| crystal | symmetry | method | result |
|---|---|---|---|
| InRh3C | Pm-3m | r2SCAN | plasmonic quality −ε1/ε2 at 633 nm 0.07; sunlight absorbed by an opaque piece 44 %; daylight through a 10 nm film 23 %; mean interband ε2 from 800 to 2500 nm 37 |
| CaSbTe2F | P4/nmm | r2SCAN+rVV10 | plasmonic quality −ε1/ε2 at 633 nm 0.09; sunlight absorbed by an opaque piece 44 %; width of hyperbolic range 0.81 eV; mean interband ε2 from 800 to 2500 nm 47 |
| GaCoMg | Pmmm | r2SCAN | plasmonic quality −ε1/ε2 at 633 nm 0.19; sunlight absorbed by an opaque piece 43 %; daylight through a 10 nm film 28 %; width of hyperbolic range 0.00 eV; mean interband ε2 from 800 to 2500 nm 36 |